hybrid DFT (HSE06) run on IrMgO8SbSnZn (P2_1) finished: conventional cell volume (26 atoms) = 305.8 Å³
DFT (r2SCAN) run on Ba12InSi5 (Immm) finished: unit cell volume (Z = 2) = 1494 Å³
DFT (r2SCAN) run on VNiSi (F-43m) finished: conventional cell volume = 162.7 Å³, number of formula units Z = 4
DFT (LDA) run on MoSe2Te2Ti (Pm) finished: cell volume V (12 atoms) = 267.4 Å³
DFT (PBEsol) run on AgCa2S4Sc (P2/m) finished: unit-cell volume = 162.5 Å³, number of formula units Z = 1, volume per atom = 20.31 Å³
DFT (r2SCAN) run on RuZn2H6 (Fm-3m) finished: unit cell volume (Z = 4) = 268.9 Å³
HSEsol run on Cu5MoNbTi (P4/mmm) finished: conventional cell volume (Z = 1) = 105.3 Å³
PBE+D3(BJ) run on ordered Sn0.75Si0.25Se2 (P-3m1) finished: unit-cell volume (12 atoms) = 292.6 Å³